First-principles data

formula & symmetry & system & functional & remark & result \\
\hline
zinc oxide (ZnO) & No. 186 & electrons in the conduction band & r2SCAN + spin-orbit coupling & - & Seebeck coefficient α for a doping density of 1e+18/cm³ at room temperature -281 μV K⁻¹; Seebeck coefficient α for a doping density of 1e+19/cm³ at room temperature -112 μV K⁻¹; Seebeck coefficient α for a doping density of 1e+20/cm³ at room temperature -35 μV K⁻¹ \\
Mg3BO6H3 & No. 176 & electrons in the conduction band & HSE06 + spin-orbit coupling & - & Seebeck coefficient α for a doping density of 1e+18/cm³ at room temperature -459 μV K⁻¹; Seebeck coefficient α for a doping density of 1e+19/cm³ at room temperature -265 μV K⁻¹; Seebeck coefficient α for a doping density of 1e+20/cm³ at room temperature -101 μV K⁻¹; Seebeck coefficient α for a doping density of 1e+21/cm³ at room temperature -20 μV K⁻¹ \\
HgMgSe2 & No. 156 & electrons in the conduction band & HSE06 + spin-orbit coupling & - & Seebeck coefficient α for a doping density of 1e+18/cm³ at room temperature -211 μV K⁻¹; Seebeck coefficient α for a doping density of 1e+19/cm³ at room temperature -71 μV K⁻¹ \\
Ta4Li2O11 & No. 167 & electrons in the conduction band & r2SCAN + spin-orbit coupling & - & Seebeck coefficient α for a doping density of 1e+18/cm³ at room temperature -649 μV K⁻¹; Seebeck coefficient α for a doping density of 1e+19/cm³ at room temperature -451 μV K⁻¹; Seebeck coefficient α for a doping density of 1e+20/cm³ at room temperature -257 μV K⁻¹; Seebeck coefficient α for a doping density of 1e+21/cm³ at room temperature -80 μV K⁻¹ \\
Cs3PdH5 & P4/mbm & electrons & HSE06 + spin-orbit coupling & - & Seebeck coefficient α for a doping density of 1e+18/cm³ at room temperature -555 μV K⁻¹; Seebeck coefficient α for a doping density of 1e+19/cm³ at room temperature -357 μV K⁻¹; Seebeck coefficient α for a doping density of 1e+20/cm³ at room temperature -169 μV K⁻¹; Seebeck coefficient α for a doping density of 1e+21/cm³ at room temperature -56 μV K⁻¹ \\
Ho2Be2SiO7 & P-421m & holes & HSE & The holes are so heavy that they may hop rather than move in bands, which the calculation assumes & Seebeck coefficient α for a doping density of 1e+18/cm³ at room temperature 789 μV K⁻¹; Seebeck coefficient α for a doping density of 1e+19/cm³ at room temperature 590 μV K⁻¹; Seebeck coefficient α for a doping density of 1e+20/cm³ at room temperature 393 μV K⁻¹; Seebeck coefficient α for a doping density of 1e+21/cm³ at room temperature 203 μV K⁻¹ \\
γ′-GaSe & R-3m & electrons & r2SCAN + spin-orbit coupling & - & Seebeck coefficient α for a doping density of 1e+18/cm³ at room temperature -284 μV K⁻¹; Seebeck coefficient α for a doping density of 1e+19/cm³ at room temperature -160 μV K⁻¹; Seebeck coefficient α for a doping density of 1e+20/cm³ at room temperature -89 μV K⁻¹; Seebeck coefficient α for a doping density of 1e+21/cm³ at room temperature -45 μV K⁻¹ \\
MgWO4 & P2/c & electrons & HSE06 + spin-orbit coupling & - & Seebeck coefficient α for a doping density of 1e+18/cm³ at room temperature -647 μV K⁻¹; Seebeck coefficient α for a doping density of 1e+19/cm³ at room temperature -449 μV K⁻¹; Seebeck coefficient α for a doping density of 1e+20/cm³ at room temperature -256 μV K⁻¹; Seebeck coefficient α for a doping density of 1e+21/cm³ at room temperature -96 μV K⁻¹ \\
uranyl selenite (UO2(SeO3)) & No. 11 & electrons in the conduction band & HSE06 + spin-orbit coupling & The electrons are so heavy that they may hop rather than move in bands, which the calculation assumes & Seebeck coefficient α for a doping density of 1e+18/cm³ at room temperature -788 μV K⁻¹; Seebeck coefficient α for a doping density of 1e+19/cm³ at room temperature -590 μV K⁻¹; Seebeck coefficient α for a doping density of 1e+20/cm³ at room temperature -392 μV K⁻¹; Seebeck coefficient α for a doping density of 1e+21/cm³ at room temperature -191 μV K⁻¹ \\
titanyl sulfate (TiO(SO4)) & No. 62 & electrons in the conduction band & HSE06 + spin-orbit coupling & - & Seebeck coefficient α for a doping density of 1e+18/cm³ at room temperature -694 μV K⁻¹; Seebeck coefficient α for a doping density of 1e+19/cm³ at room temperature -496 μV K⁻¹; Seebeck coefficient α for a doping density of 1e+20/cm³ at room temperature -298 μV K⁻¹; Seebeck coefficient α for a doping density of 1e+21/cm³ at room temperature -96 μV K⁻¹ \\
Zn4KSb3O12 & No. 146 & hole transport & HSE06 + spin-orbit coupling & The holes are so heavy that they may hop rather than move in bands, which the calculation assumes & Seebeck coefficient α for a doping density of 1e+18/cm³ at room temperature 797 μV K⁻¹; Seebeck coefficient α for a doping density of 1e+19/cm³ at room temperature 599 μV K⁻¹; Seebeck coefficient α for a doping density of 1e+20/cm³ at room temperature 400 μV K⁻¹; Seebeck coefficient α for a doping density of 1e+21/cm³ at room temperature 205 μV K⁻¹ \\
Ge2P2S6 & Pc & electrons & r2SCAN + spin-orbit coupling & - & Seebeck coefficient α for a doping density of 1e+18/cm³ at room temperature -535 μV K⁻¹; Seebeck coefficient α for a doping density of 1e+19/cm³ at room temperature -339 μV K⁻¹; Seebeck coefficient α for a doping density of 1e+20/cm³ at room temperature -157 μV K⁻¹; Seebeck coefficient α for a doping density of 1e+21/cm³ at room temperature -35 μV K⁻¹ \\
Hg3Te2Br2 & No. 199 & hole transport & HSE06 + spin-orbit coupling & - & Seebeck coefficient α for a doping density of 1e+18/cm³ at room temperature 725 μV K⁻¹; Seebeck coefficient α for a doping density of 1e+19/cm³ at room temperature 527 μV K⁻¹; Seebeck coefficient α for a doping density of 1e+20/cm³ at room temperature 330 μV K⁻¹; Seebeck coefficient α for a doping density of 1e+21/cm³ at room temperature 144 μV K⁻¹ \\
Sn2Li7 & No. 65 & electrons in the conduction band & r2SCAN + spin-orbit coupling & The undoped crystal's own electrons and holes change the coefficient by 10 μV/K or more up to 10²¹ per cm³ at 300 K, up to 10²¹ at 600 K and up to 10²¹ at 900 K, and the second set's often at heavier doping and lower temperature too. Those values hang on the overlap, and on giving electrons and holes the same relaxation time. r2SCAN can close a real gap. HSE06 gives these bands no gap & Seebeck coefficient α for a doping density of 1e+18/cm³ at room temperature -7 μV K⁻¹; Seebeck coefficient α for a doping density of 1e+19/cm³ at room temperature -7 μV K⁻¹; Seebeck coefficient α for a doping density of 1e+20/cm³ at room temperature -7 μV K⁻¹; Seebeck coefficient α for a doping density of 1e+21/cm³ at room temperature -5 μV K⁻¹ \\
CuGaO2 & Pna21 & electrons & HSE06 + spin-orbit coupling & - & Seebeck coefficient α for a doping density of 1e+18/cm³ at room temperature -401 μV K⁻¹; Seebeck coefficient α for a doping density of 1e+19/cm³ at room temperature -211 μV K⁻¹; Seebeck coefficient α for a doping density of 1e+20/cm³ at room temperature -67 μV K⁻¹ \\
Cu2P7 & No. 12 & electrons in the conduction band & r2SCAN + spin-orbit coupling & The undoped crystal's own electrons and holes change the coefficient by 10 μV/K or more up to 10¹⁹ per cm³ at 900 K, and the second set's often at heavier doping and lower temperature too. Those values hang on the gap, and on giving electrons and holes the same relaxation time. r2SCAN usually makes a gap too narrow & Seebeck coefficient α for a doping density of 1e+18/cm³ at room temperature -529 μV K⁻¹; Seebeck coefficient α for a doping density of 1e+19/cm³ at room temperature -335 μV K⁻¹; Seebeck coefficient α for a doping density of 1e+20/cm³ at room temperature -163 μV K⁻¹ \\